Simulation summary

SrZn6Ga2 (P4/mmm) / r2SCAN / permittivity at 633 nm (ε1) -1.9 / permittivity at 633 nm (ε2) 35
scandium aluminate (ScAlO3) (R-3, #148), p-type carriers / HSE06 + spin-orbit coupling / highest power factor over relaxation time (300 K) 32 ×10¹⁰ W/(m K² s) / highest power factor over relaxation time (600 K) 42 ×10¹⁰ W/(m K² s) / highest power factor over relaxation time (900 K) 45 ×10¹⁰ W/(m K² s)
RbNa2Cu3As2 (R-3m) / r2SCAN / shear modulus 19.2 GPa / Young's modulus 47.2 GPa / Poisson ratio 0.23 / density 4.54 g/cm³ / hydrostatic bulk modulus 27.2 GPa / universal anisotropy index 2.0
InNpO8Y2 (Cmmm, #65) / r2SCAN / electron density of states mass 28 m_e / effective density of conduction states at 300 K 3.7e+21 per cm³ / distance to the next conduction band 0.78 eV / hole mass 2.6 m_e / hole density of states mass 4.2 m_e / effective density of valence states at 300 K 2.1e+20 per cm³